PdWV₆ (No. 139) by r²SCAN → cell volume 218.5 Å³, number of atoms in the cell 16, volume per atom 13.66 Å³
Pt₃IrSi₄ (No. 6) by GGA-PBEsol → cell volume (Z = 1) 117.2 Å³, volume per atom 14.65 Å³
Zn₄CdMgO₆ (No. 156) by revPBE → cell volume (12 atoms) 160.7 Å³, volume per atom 13.40 Å³
In2Al2SbAs3 (Cm) by vdW-DF-cx → cell volume 434.0 Å³, number of atoms in the cell 16
Mg3La3RuPd2 (P-62m) by GGA-PBEsol → cell volume 204.4 Å³, number of atoms in the cell 9
CoMo₅Ta₆ (No. 71) by EAM (force field) → cell volume (Z = 2) 395.1 Å³
rock-salt ZnO (Fm-3m) by GGA-PBE → cell volume (Z = 4) 81.62 Å³
FeB₂O₄ (No. 7) by r2SCAN+U → cell volume 120.4 Å³, number of formula units Z 2
GaAlN₂ (No. 26) by r²SCAN → cell volume 87.25 Å³, number of formula units Z 2
SnPb₂STeSe (No. 8) by HSE → cell volume 719.5 Å³, number of atoms in the cell 24
Sn₃TiS₄Te₄ (No. 12) by MACE-MPA-0 (machine-learned potential) → cell volume 683.1 Å³, number of formula units Z 2
GeBiSbS₄ (No. 160) by rev-vdW-DF2 → cell volume (hexagonal axes) 502.1 Å³, number of atoms in the cell 21
Sn2PtS3Se3 (Cm) by r2SCAN+rVV10 → cell volume 417.7 Å³, number of atoms in the cell 18, volume per atom 23.21 Å³
delafossite ScAgO2 (R-3m) by B3PW91 → cell volume (hexagonal axes) 167.7 Å³, number of atoms in the cell 12
PbGe (No. 216) by PET-OMAD-S (machine-learned potential) → cell volume (Z = 4) 252.8 Å³
PbO (P4/nmm) by rev-vdW-DF2 → cell volume 82.84 Å³, number of atoms in the cell 4